Computed values

strontium molybdate(IV) (Pm3̄m) by GGA-PBEsol -> net magnetic moment 0.0 μB/atom
potassium thallium chloride (KTlCl) (Cmcm) by r²SCAN+rVV10 -> volume 31 Å³/atom
intermetallic Li₂SrBi₂ (I4/mmm) by r²SCAN -> net magnetic moment 0.0 μB/atom
intermetallic TiGa₃ (I4/mmm) by r²SCAN -> resistivity at 300 K of a square wire 8 nm wide in r2SCAN 27.4 μΩ cm